DFT results

S2SnTa in P6_3/mmc, No. 194; DFT (PBEsol); unit-cell volume: 163.4 Å³; number of formula units Z: 2
gamma′-gallium selenide; optB88-vdW; cell volume (hexagonal axes): 306.7 Å³; number of formula units Z: 6
Ti2NbN3 in P-3m1; DFT (PBEsol); cell volume (Z = 1): 58.19 Å³
SrTe3Zn2 in P-3m1, No. 164; DFT (r2SCAN); cell volume (6 atoms): 167.5 Å³; volume per atom: 27.91 Å³
MnP-type palladium monogermanide; DFT (PBEsol); unit-cell volume: 126.6 Å³; number of formula units Z: 4
fcc lithium; DFT (r2SCAN); cell volume: 84.07 Å³; number of atoms in the cell: 4; volume per atom: 21.02 Å³
Li2PdPb in F-43m; DFT (r2SCAN); unit cell volume (16 atoms): 271.0 Å³
NaTh3 in Pm-3m, No. 221; DFT (PBEsol); cell volume V (Z = 1): 121.0 Å³; volume per atom: 30.26 Å³
Al2CoSi in C2/m, No. 12; DFT (r2SCAN); volume of the conventional unit cell: 438.1 Å³; number of atoms in the cell: 32
Br2ClTl3 in P-6m2, No. 187; PET-MAD-S 1.6 (machine-learned potential); unit-cell volume (Z = 1): 215.3 Å³
HgTe2Zn in Pmn2_1, No. 31; hybrid DFT (HSE06); unit cell volume: 256.0 Å³; number of formula units Z: 2
NbW3 in Immm; r²SCAN+SOC; unit cell volume (8 atoms): 130.8 Å³
As2HgLi4 in Pmma, No. 51; DFT (r2SCAN); volume of the conventional unit cell: 243.5 Å³; number of formula units Z: 2
BaCoH6Na in F-43m, No. 216; DFT (r2SCAN); cell volume V (36 atoms): 432.8 Å³; volume per atom: 12.02 Å³
Ga2Zn in Fddd, No. 70; r²SCAN+rVV10; cell volume (24 atoms): 398.4 Å³
Ge3Ru6SiZn2 in I4mm, No. 107; DFT (r2SCAN); conventional cell volume (24 atoms): 319.7 Å³; volume per atom: 13.32 Å³
Ba3Ca4O7 in Immm, No. 71; DFT (PBEsol); unit-cell volume: 470.5 Å³; number of formula units Z: 2
As2MgNi2 in Fmmm, No. 69; DFT (PBEsol); volume of the conventional unit cell: 305.4 Å³; number of atoms in the cell: 20; volume per atom: 15.27 Å³
BBeO10P3 in P2_1, No. 4; r²SCAN+rVV10; cell volume (30 atoms): 423.3 Å³; volume per atom: 14.11 Å³
ZnCu2GeTeSe3 in Cm; PET-OMat-S+D3(BJ) (machine-learned potential); volume of the conventional unit cell (Z = 2): 364.9 Å³
Pd3V in P6_3/mmc, No. 194; HISS (remark: doubtful); unit-cell volume (8 atoms): 123.6 Å³
Ag4EuMg2Sr5 in I4/mmm, No. 139; DFT (r2SCAN); cell volume V (Z = 2): 755.8 Å³
As2Cu5 in Ibam, No. 72; DFT (r2SCAN); unit cell volume (28 atoms): 376.0 Å³
AlAuCu2Mg4 in C2/m, No. 12; DFT (PBEsol); volume of the conventional unit cell (Z = 2): 265.5 Å³; volume per atom: 16.59 Å³
C3NbTaTi in P3m1, No. 156; PET-OMat-S (machine-learned potential); cell volume: 65.85 Å³; number of atoms in the cell: 6
FeGeHf in P-62m, No. 189; PET-OMat-S (machine-learned potential); cell volume V: 138.8 Å³; number of atoms in the cell: 9
Bi2InSr in P4/mmm, No. 123; hybrid DFT (HSE06); cell volume (4 atoms): 124.6 Å³
WAl in Pm-3m; DFT (r2SCAN); unit cell volume (Z = 1): 30.22 Å³; volume per atom: 15.11 Å³
InN2Y in P3m1, No. 156; DFT-LDA; volume of the conventional unit cell: 64.25 Å³; number of formula units Z: 1
ZrPtSe4 in P2/m; PET-OMat-S+D3(BJ) (machine-learned potential); unit cell volume (Z = 1): 135.4 Å³
Ir2MoTi3 in Cmmm, No. 65; DFT-LDA; volume of the conventional unit cell (Z = 2): 172.6 Å³
ScRh3B in Pm-3m; DFT (r2SCAN); unit cell volume: 68.50 Å³; number of formula units Z: 1; volume per atom: 13.70 Å³